Calculated properties

TaOF3 (Cmcm) was studied in r2SCAN+rVV10, where its E_coh with spin-orbit coupling equals 6.12 eV atom⁻¹.
Ti2Ta (#2) was studied in r2SCAN meta-GGA, where its E_coh with spin-orbit coupling equals 5.54 eV atom⁻¹.
Within r2SCAN meta-GGA, Li2MgHfO4 (#119) is found to have an E_coh with spin-orbit coupling of 5.77 eV atom⁻¹.
La6CoPt2 (#14) was studied in r2SCAN meta-GGA, where its E_coh with spin-orbit coupling equals 4.81 eV atom⁻¹.
Within r2SCAN+rVV10, C18H36Cl4N8O6Pt (P-1) is found to have an E_coh with spin-orbit coupling of 4.22 eV atom⁻¹.